First-principles data

MgIr2Zn3Si2 [P3m1]
functional: r2SCAN
intensity reflection coefficient at 450 nm: 41 %
intensity reflection coefficient at 550 nm: 44 %
intensity reflection coefficient at 633 nm: 44 %
intensity reflection coefficient at 650 nm: 44 %

Pu2HfH6 [Immm]
functional: HSE06
calculated band gap: 0.00 eV

Ag2HgSnTe2S2 [C2], (100) surface
functional: r2SCAN+rVV10
surface ionization potential: 5.12 eV

Hf2ZrIr2In3 [Amm2]
functional: r2SCAN
ε_2^inter(3 eV): 15
ε_2^inter(5 eV): 13